At the r2SCAN level, La3Pd4Zn4 (Immm, #71) shows a La 5d contribution to N(EF) in states per eV per La atom of 0.82, a La 4f contribution to N(EF) in states per eV per La atom of 0.11, a Pd 4d contribution to N(EF) in states per eV per Pd atom of 0.11 and a Zn 3d contribution to N(EF) in states per eV per Zn atom of 0.007.

According to r2SCAN, a (011) slab of TlHfO(AsO4) (Pna21, #33) (remark: may be polar) has a surface energy σ of 0.9 J/m^2.

According to r2SCAN, Hf2Ni6Ge (P-3m1, #164) has a V/N of 13 Å3/atom.

At the HSE06 level, Ag2ZnGeTe4 (I-4, #82) shows a calculated smallest direct band-gap energy Eg,dir of 0.90 eV.

At the HSE06 level, CaCuNiP2 (I-4m2, #119) shows a lowest q = 0 optical phonon frequency ν_opt (minus sign if imaginary) of 116.5 cm^-1.

At the r2SCAN + SOC level, CdZnO2 (Pna21, #33) (remark: The undoped crystal's own electrons and holes change the coefficient by 10 μV/K or more up to 10¹⁹ per cm³ at 600 K and up to 10²⁰ at 900 K, and the second set's often at heavier doping and lower temperature too. Those values, of which some even have their sign reversed, hang on the gap, and on giving electrons and holes the same relaxation time. r2SCAN usually makes a gap too narrow. HSE06 gives these bands a gap of 1.59 eV) shows an intrinsic Seebeck coefficient along the a axis at room temperature of -666 uV/K, an intrinsic Seebeck coefficient along the a axis at 600 K of -321 uV/K, an intrinsic Seebeck coefficient along the a axis at 900 K of -212 uV/K, an intrinsic Seebeck coefficient along the b axis at room temperature of -661 uV/K, an intrinsic Seebeck coefficient along the b axis at 600 K of -323 uV/K and an intrinsic Seebeck coefficient along the b axis at 900 K of -216 uV/K.

At the HSE06 level, Hf2SbTe2 (P21/m) shows a calculated Eg^SOC of 0.00 eV.

According to r2SCAN shifted to the HSE06 gap, CuSeO3 (P-1) has a threshold energy for direct absorption of 1 per micrometer of 3.17 eV, a calculated offset of the absorption onset above the band gap of 0.03 eV, a threshold energy for direct absorption of 10 per micrometer of 3.68 eV, a direct absorption coefficient at 589 nm of 0.00 per μm and an ideal solar cell efficiency for a 0.5 μm thick absorber with direct absorption only of 2.9 %.